DFT results

At the GGA-PBEsol level, W4Ni3 [P6/mmm, No. 191] shows a volume of 13.3 Å³/atom.